Computed values

Compound  Symmetry  Method  Remark  Net moment per formula unit [μB]
Y₃Sc  Pmmn, No. 59  r²SCAN  -  2.75
FeCo₂Pt₅  Pbam, No. 55  r²SCAN  -  9.1
CuAl₃O₅  Pmn2₁, No. 31  r²SCAN  -  0.00
TaOsAs  F4̄3m, No. 216  r²SCAN  -  0.00
Cs2Rb2KF5  P42/m  r²SCAN  -  0.00
NbMoTe₄  Pmn2₁, No. 31  r²SCAN+D4  -  0.00
half-Heusler TbPtBi  -  LDA (VWN)  another spin order may be lower  5.94
Fe6In2N  Fm-3m  PBEsol  another spin order may be lower  10.00
RbIn4Br5  R-3m  r²SCAN+rVV10  -  0.00
NiFe₃F₈  P3̄m1, No. 164  r²SCAN+U  -  10.00
Au₃CoSn₃  R3̄, No. 148  HSE06  another spin order may be lower  1.91
ErCu₂Ga₂  I4/mmm, No. 139  r²SCAN  4f moments left out  0.00
apatite-type Ba₅Mn₃O₁₂F  -  r²SCAN+U  -  2.00
EuCu₂Al₃  P6/mmm, No. 191  rMS-RPBEl  other calculations of this phase find no net moment  6.79
Ti4NbGe3  P-31m  r²SCAN  -  0.00
spinel CdIn2Se4  Fd-3m  r²SCAN  -  0.00